Simulation summary

1. alpha-Al2O3 (R-3c, no. 167), Zn_Al-Ge_Al associate: HSE06 (remark: some electrons of Ge_Al–Zn_Al(-4) may be the host's own; Ge_Al–Zn_Al(-4) may not be converged) total magnetisation (charge state -4) 0 μ_B
2. α-quartz SiO2 (P3221), Mg on Si's site next to N on O's site: HSE06 (remark: Mg_Si–N_O can rearrange into a lower defect) total magnetisation (charge state +2) 1 μ_B, total magnetisation (charge state +1) 2 μ_B, total magnetisation (charge state 0) 1 μ_B, total magnetisation (charge state -1) 2 μ_B, total magnetisation (charge state -2) 1 μ_B
3. rutile GeO2 (P4_2/mnm, no. 136), V_Ge-Si_Ge associate: HSE06 (remark: Si_Ge–v_Ge(-4) may not be converged; Si_Ge–v_Ge can rearrange into a lower defect) total magnetisation (charge state -4) 0 μ_B
4. sinoite (Si2N2O), N_O-F_O associate: HSE06 (remark: F_O–N_O(-2) has rearranged away from the named sites) total magnetisation (charge state -2) 0 μ_B
5. diamond-cubic Ge (Fd-3m), As on Ge's site next to Sb on Ge's site: HSE06 total magnetisation (charge state +2) 0 μ_B, total magnetisation (charge state 0) 0 μ_B
6. monoclinic HfO2 (P21/c), La on Hf's site next to Lu on Hf's site: HSE06 (remark: the host may rearrange around La_Hf–Lu_Hf(+1)) total magnetisation (charge state +1) 1 μ_B
7. hexagonal La2O3, N_O-N_O associate: HSE06 (remark: a level of N_O–N_O may be missing) total magnetisation (charge state +3) 1 μ_B, total magnetisation (charge state +2) 2 μ_B, total magnetisation (charge state -2) 0 μ_B
8. β-Si3N4, B_Si-B_Si associate: HSE06 total magnetisation (charge state -1) 1 μ_B, total magnetisation (charge state -2) 0 μ_B
9. wurtzite GaN (P63mc), Cd on Ga's site next to a vacancy of N: HSE06 total magnetisation (charge state +2) 0 μ_B, total magnetisation (charge state 0) 0 μ_B
10. InGaZnO4 (P2/m, no. 10), Zn_Ga-W_In associate, alloy with ordered site occupancy: HSE06 total magnetisation (charge state +2) 0 μ_B, total magnetisation (charge state +1) 1 μ_B, total magnetisation (charge state 0) 2 μ_B
11. zinc-blende SiGe (F-43m), C on Si's site next to interstitial F, an ordered alloy: HSE06 (remark: C_Si–F_i(+1) can rearrange into a lower defect) total magnetisation (charge state +1) 0 μ_B
12. C (Fd-3m, no. 227), O_C center: HSE06 total magnetisation (charge state +2) 0 μ_B, total magnetisation (charge state +1) 1 μ_B, total magnetisation (charge state -1) 1 μ_B, total magnetisation (charge state -2) 0 μ_B
13. diamond cubic Si, C_i-Te_Si associate: HSE06 (remark: the host may rearrange around Te_Si–C_i(0)) total magnetisation (charge state 0) 0 μ_B
14. zinc-blende GaP (F-43m), Cd on Ga's site next to a vacancy of P: HSE06 total magnetisation (charge state +2) 0 μ_B, total magnetisation (charge state 0) 0 μ_B, total magnetisation (charge state -1) 1 μ_B, total magnetisation (charge state -2) 0 μ_B
15. 2H-WS2, V_W-O_S associate: HSE06 total magnetisation (charge state 0) 0 μ_B, total magnetisation (charge state -1) 1 μ_B
16. m-ZrO2, Si_Zr-Ga_Zr associate: HSE06 (remark: the host may rearrange around Ga_Zr–Si_Zr(+1); a level of Ga_Zr–Si_Zr may be missing) total magnetisation (charge state +1) 2 μ_B